Calculated properties

At the r2SCAN level, LaNi2P2 (I4/mmm) shows a net magnetization of 0.0 Bohr magnetons per atom.

At the r2SCAN level, LiAlOS (Pmc21) shows a theoretical band gap E_g of 4.6 eV.

At the r2SCAN level, Li4AlRh3O8 (R-3m) shows an average volume per atom of 9 Å³/atom.

At the r2SCAN level, a (40-3) slab of TiO2 (titanium dioxide) (C2/m) shows a surface energy γ of 0.4 J m-2. Experimentally, TiO2 (rutile, P42/mnm) has a mean surface energy of 2.2 J/m² (calorimetry).

According to r2SCAN+rVV10, Al8Cr3Te16 (P-3m1) (remark: the magnetic order is undecided) has a maximum on-site magnetic moment of 3.40 μ_B, a net magnetization of 0.14 T, an absolute spin polarisation at the Fermi level of 100 % and an energy gain of the FM state over the most stable alternative spin configuration of 0.0 meV per magnetic atom.

According to r2SCAN+DMFT at 600 K with a fixed double counting, tetragonal cobalt(II) selenide (double counting: fixed, bands: r2scan, kelvin: 600) has a magnetic-ion contribution to the states at the poorer edge of the DMFT gap (0 if there is no gap or a wide band sets it) of 0.00 %.

At the r2SCAN with HSE06 band edges level, a Nb dopant on a Ti site (Nb_Ti) in ZnTi(BO3)2 (P21/c) (remark: further charges may be stable) shows a PL band width W(300 K) for hole capture by the 0 state of 0.69 eV.

According to r2SCAN+rVV10, Rb3BrCl6 (Pbam) has a formation energy per atom of -1.4 eV/atom.